Computed values

Q: What does r²SCAN+rVV10 give for La2 O2 Sb3 Sr4 (I4/mmm)?
A: The N(E$_{F}$) is 0.37 per eV per atom.

Task: estimate the r²SCAN result for YbReN3 (C2/c).
Answer: hole mass 20° off the ab-plane normal 9.4 m0, effective mass of holes at 20° to the a-axis 15 m0 and hole eff. mass (b direction) 20 m0

Task: estimate the r²SCAN+rVV10 shifted to the HSE06 gap result for Ca1 I6 Sb1 Tl1 (P312).
Answer: theoretical energy difference ΔE (absorption onset minus band gap) 0.32 eV, direct absorption onset at α = 10 μm⁻¹ 2.99 eV, direct absorption coefficient at 589 nm 0.00 per μm and maximum theoretical PV efficiency for a 0.5-micrometer-thick absorber (direct absorption only) 5.8 %

Task: estimate the r²SCAN + SOC result for electrons in ZnIr$_{2}$Se$_{4}$ (zinc iridium selenide) (Fd$\bar{3}$m) (remark: The undoped crystal's own electrons and holes change the coefficient by 10 μV/K or more up to 10¹⁹ per cm³ at 900 K, and the second set's often at heavier doping and lower temperature too. Those values hang on the gap, and on giving electrons and holes the same relaxation time. r2SCAN usually makes a gap too narrow. HSE06 gives these bands a gap of 1.59 eV).
Answer: Seebeck coefficient (1e+18 cm⁻³ doping, 300 K) -497 μV/K, Seebeck coefficient (1e+19 cm⁻³ doping, 300 K) -302 μV/K, Seebeck coefficient (1e+20 cm⁻³ doping, 300 K) -131 μV/K and Seebeck coefficient (1e+21 cm⁻³ doping, 300 K) -55 μV/K

Task: estimate the SCAN0 result for ordered BeGe$_{0.5}$Si$_{0.5}$AsP (P1).
Answer: mixing energy relative to Be$_{2}$GeSiP$_{4}$ and Be$_{2}$GeSiAs$_{4}$ in the I$\bar{4}$ structure 3.871 meV per atom

Task: estimate the r²SCAN with hybrid band edges result for amorphous BeZrO3 on 4H-SiC (remark: a learned potential made the glass; this method failed a lab check: barrier for electrons).
Answer: CBO (insulator relative to the semiconductor) 0.742 eV

Task: estimate the r²SCAN result for Al4 Sb2 Sn1 Te1 (I$\bar{4}$2m).
Answer: electron effective mass 0.39 m0

Q: What does HSE give for Mn2Ag2AsS6 (C2/m) (C2/m order with 56% unlike pairs)?
A: The density of states N(E) averaged over approximately E$_{F}$ ± 0.4 eV is 0.200 states/eV per atom and the spin polarisation in the vicinity of the Fermi level is 97.00 %.